When I-42d AgGaS2(101) on C2/c Li3TaO4(001) is calculated with r²SCAN+rVV10, the work of separation is 0.74 J/m², the shortest distance across is 1.89 Å and the interface dipole is 1.68 eV.

When Mn substituting for Cu in Cu (space group Fm-3m) (12.5% Mn) is calculated with DFT (PBEsol), the density of states within about 0.4 eV of the Fermi level is 0.490 states/eV per atom, the spin polarisation near the Fermi level is -40.28 %, the net spin moment of the cell is 3.927 μB and the largest spin moment on one atom is 3.580 μB.

We ran r²SCAN+U on K$_{2}$CoV$_{2}$O$_{7}$ (space group P$\bar{4}$2$_{1}$m) and found that its energy above hull is 0.0 meV/atom and its density is 2.92 g/cm³.

We ran r²SCAN+rVV10 on BaCu$_{2}$Te$_{2}$ (space group Pnma) and found that its calculated band gap is 0.75 eV.